Be3WMo2N6 in P3m1 / r²SCAN, from the elastic constants / longitudinal sound speed of a polycrystal 8.48 km/s / shear sound speed of a polycrystal 4.99 km/s / Debye temperature from the elastic constants 791 K